EuInBS₄ (I4̄, #82) by r2SCAN+rVV10 → ΔE_f -1.14 eV/atom